DFT results

N2 Si2 Th1 (space group P3̄m1)
functional: r2SCAN+D4
total spin moment: 0.00 μB per formula unit

Sc2 Sn1 Te4 (space group C2/m)
functional: r2SCANh
total spin moment: 0.00 μB per formula unit

Cs1 P1 Pb1 S4 (space group Pnma)
functional: DFT (r2SCAN)
total spin moment: 0.00 μB per formula unit

B1 Co1 Mo1 (space group Pnma)
functional: DFT (r2SCAN)
total spin moment: 0.00 μB per formula unit

SrCrReO6 (space group P312)
functional: DFT (r2SCAN)
total spin moment: 0.00 μB per formula unit

triclinic RbNbO₃
functional: DFT (r2SCAN)
total spin moment: 0.00 μB per formula unit

GdAuSb2 (space group P4/nmm)
functional: DFT (PBEsol)
remark: another spin order may be lower
total spin moment: 6.88 μB per formula unit

Li1 Mn3 O6 (space group C2/c)
functional: DFT (r2SCAN)
total spin moment: 0.00 μB per formula unit

Mg2 N2 Sr1 (space group P3̄m1)
functional: hybrid DFT (HSE06)
total spin moment: 0.00 μB per formula unit

Au3 Ge5 Sr2 (space group Ibam)
functional: DFT (r2SCAN)
total spin moment: 0.00 μB per formula unit

Ag1 Co1 Cu1 (space group I4mm)
functional: PW91
remark: another spin order may be lower
total spin moment: 1.62 μB per formula unit

K1 P1 Pt1 (space group P6̄m2)
functional: DFT (r2SCAN)
total spin moment: 0.00 μB per formula unit

CuPtO2 (space group I-4m2)
functional: r2SCAN+U
total spin moment: 0.00 μB per formula unit

Mo2 Os1 Ti8 (space group C2/m)
functional: DFT (r2SCAN)
total spin moment: 0.00 μB per formula unit

Co3 Zr2 (space group Cmce)
functional: DFT (r2SCAN)
total spin moment: 0.00 μB per formula unit

YAlF6 (space group Imma)
functional: DFT (PBE)
total spin moment: 0.00 μB per formula unit

Ba1 O1 (space group F4̄3m)
functional: DFT (r2SCAN)
total spin moment: 0.00 μB per formula unit

Fe2Ni (space group P-3m1)
functional: DFT-LDA
total spin moment: 6.00 μB per formula unit

Co2 Hf1 Lu1 (space group Fm3̄m)
functional: DFT (r2SCAN)
total spin moment: 1.26 μB per formula unit

Ti2Al (space group P63/mmc)
functional: DFT (r2SCAN)
total spin moment: 0.00 μB per formula unit

O3 Pb1 Ru1 (space group Pm3̄m)
functional: DFT (r2SCAN)
remark: doubtful; another spin order may be lower
total spin moment: 2.22 μB per formula unit

Ir3 Zn1 (space group R3̄m)
functional: DFT (r2SCAN)
total spin moment: 0.00 μB per formula unit

Br2 N2 Pt1 U1 (space group Pmma)
functional: r2SCAN+rVV10
total spin moment: 0.00 μB per formula unit

As1 V1 Zr1 (space group I4/mmm)
functional: DFT (r2SCAN)
total spin moment: 0.00 μB per formula unit

Cu8Al15SbO32 (space group C2/m)
functional: r2SCAN+U
total spin moment: 0.00 μB per formula unit

Mn1 Pt1 Zn2 (space group Pmmn)
functional: DFT (r2SCAN)
total spin moment: 0.00 μB per formula unit

Au2 Nd2 Pd1 (space group C2/m)
functional: DFT (r2SCAN)
remark: 4f moments left out
total spin moment: 0.00 μB per formula unit

La2MnIr4As3 (space group P-4m2)
functional: MGGAC
remark: not the ground state
total spin moment: 3.88 μB per formula unit

Cu1 Nb4 Si1 (space group P4/mcc)
functional: DFT (r2SCAN)
total spin moment: 0.00 μB per formula unit

Cu2AlBS4 (space group I-4)
functional: hybrid DFT (HSE06)
total spin moment: 0.00 μB per formula unit

HfVSnS6 (space group Cm)
functional: r2SCAN+D3(BJ)
remark: another spin order may be lower
total spin moment: 1.00 μB per formula unit

fluorite UO₂
functional: RPBE
total spin moment: 2.00 μB per formula unit